Computed values

Calculations on Ba₄CuIr₂O₉ (P1) with r²SCAN yield a total magnetic moment per atom of 0.00 μ_B/atom.